Na2BaHgSb2 (space group P3m1), element: Hg by r²SCAN → E_bind (least tightly bound Hg atom) 1.22 eV, volume occupied by the most loosely bound mercury atom -1.5 Å3, change in total magnetic moment of the cell on removing one Hg atom 0.00 μ_B